Simulation summary

Crystal; Symmetry; Case; Functional; Result
monoclinic NaLa₂RhO₆; P2₁/c, #14; -; DFT (r2SCAN); "energy above hull 0.0 meV/atom; cohesive energy 5.61 eV/atom; density 6.27 g/cm³"
monoclinic Na₂AmO₃; C2/c, #15; -; DFT (r2SCAN); magnetisation 0.70 T
In2SrCl2Br2; C2/m; -; hybrid DFT (HSE06); calculated smallest direct gap 3.510 eV
Sr2RhPdBi4; Amm2; -; r2SCAN+rVV10; "field gradient Vzz (Rh) -1.20 ×10²¹ V/m²; field gradient's asymmetry (Rh) 0.15; field gradient Vzz (Pd) 2.18 ×10²¹ V/m²; field gradient's asymmetry (Pd) 0.96; quadrupole coupling size (Pd) 34.8 MHz; highest NQR line (Pd) 9.26 MHz"
tetragonal Ni₅InAl₄; P4/mmm, #123; -; DFT (r2SCAN); "interband ε2 (3 eV) 9.5; interband ε2 (5 eV) 9.0"
cubic TiFeAl₂; F4̄3m, #216; -; DFT (r2SCAN); "vibrational free energy (50 K) 47 meV/atom; vibrational free energy (100 K) 46 meV/atom; vibrational free energy (200 K) 35 meV/atom; vibrational free energy (298 K) 15 meV/atom; vibrational free energy (600 K) -87 meV/atom; vibrational free energy (1000 K) -280 meV/atom"
smithsonite (ZnCO₃); R3̄c, #167; point defect Hᵢ; hybrid DFT (HSE06); "transition level above valence band (+1/-1) 3.30 eV; transition level below conduction band (+1/-1) 2.52 eV"
pyrochlore Y₂Ti₂O₇; -; -; DFT (r2SCAN); electronic permittivity by r2SCAN 5.38